Simulation summary

- tetragonal InZn₂CuSe₄ (space group I-42m), Cr on the Zn site (CrZn), defect formation energy minimized over growth conditions: r2SCAN with HSE06 band edges formation energy with Fermi level in mid gap 1.04 eV
- monoclinic PdSiSe₃ (space group C2/m): r2SCAN+rVV10 gap slope with pressure -130 meV/GPa, theoretical gap slope with log volume 2.79 eV, theoretical least direct gap slope with log volume 3.07 eV, hydrostatic bulk modulus 21.4 GPa